Calculated properties

compound  symmetry  method  remark  bulk/shear modulus ratio  P-wave velocity V_P [km s⁻¹]  S-wave velocity V_S [km s⁻¹]  Debye velocity [km s⁻¹]  Debye temp. [K]  glass limit of κ_lat [W/(m·K)]
rhombohedral KScS₂  R3̄m, #166  r²SCAN  -  1.54  6.11  3.61  4.00  418  0.92
monoclinic Ca₂Ir₂Zn₃Ga  Cm, #8  r²SCAN  metallic, and in good metals electrons carry most of the heat  2.16  3.37  1.80  2.02  225  0.55
orthorhombic CrCo₆Ga₅  Cmmm, #65  r²SCAN  metallic, and in good metals electrons carry most of the heat  1.98  5.84  3.21  3.58  470  1.3
monoclinic La₄GePSe₂  P2/m, #10  r2SCAN+rVV10  metallic, and in good metals electrons carry most of the heat  1.70  4.62  2.65  2.95  286  0.59
orthorhombic perovskite NaTaO₃  Pnma, #62  r²SCAN  -  1.30  6.17  3.80  4.19  550  1.5
Cu2CoSiS4  I-42m  r²SCAN  -  2.31  5.87  3.08  3.44  394  0.99
rhombohedral MnCr₃Te₈  R3̄m, #166  r2SCAN+rVV10  metallic, and in good metals electrons carry most of the heat  2.85  2.79  1.37  1.53  153  0.34
orthorhombic Sr₂Ag₃Sn  Pmc2₁, #26  r²SCAN  metallic, and in good metals electrons carry most of the heat  2.40  3.30  1.71  1.91  190  0.42
orthorhombic Mg₃ZnO₄  Pmmm, #47  r²SCAN  -  1.49  8.56  5.09  5.64  796  2.3
tetragonal SrPd₂Zn₄  P4₂/mnm, #136  r²SCAN  metallic, and in good metals electrons carry most of the heat  3.07  4.10  1.96  2.20  252  0.66
tetragonal La₃Hf  I4/mmm, #139  r²SCAN  metallic, and in good metals electrons carry most of the heat  1.71  2.89  1.66  1.84  173  0.34
Ca2Ir5Ga4  Fmmm  r²SCAN  metallic, and in good metals electrons carry most of the heat  2.69  4.32  2.15  2.42  273  0.69
tetragonal Rh₃Ir₅  P4/mmm, #123  r²SCAN  metallic, and in good metals electrons carry most of the heat  1.63  5.75  3.34  3.70  457  1.2
monoclinic Mn₂TiS₆  C2/m, #12  r2SCAN+rVV10  -  1.78  4.42  2.50  2.78  311  0.74
Ba3Pd7Ag2  R-3m  r²SCAN  metallic, and in good metals electrons carry most of the heat  2.86  3.74  1.82  2.05  221  0.54
monoclinic K₃VO₂(SO₄)₂  P2₁, #4  r²SCAN  -  1.86  4.00  2.24  2.49  293  0.74